{"compound": "Sc2TiRu2", "space_group": "Cmmm, No. 65", "method": "r2SCAN", "ε′(633 nm)": 9.4, "imaginary permittivity ε″ at 633 nm": 28}
{"compound": "ScHf3Ir2", "space_group": "Pmc21, No. 26", "method": "r2SCAN", "ε′(633 nm)": 7.1, "imaginary permittivity ε″ at 633 nm": 18}
{"compound": "Nb12CuAl3", "space_group": "Pmmm, No. 47", "method": "r2SCAN", "ε′(633 nm)": -6.0, "imaginary permittivity ε″ at 633 nm": 28}
{"compound": "YFe2Al2B", "space_group": "P4/mmm, No. 123", "method": "r2SCAN", "ε′(633 nm)": 1.7, "imaginary permittivity ε″ at 633 nm": 13}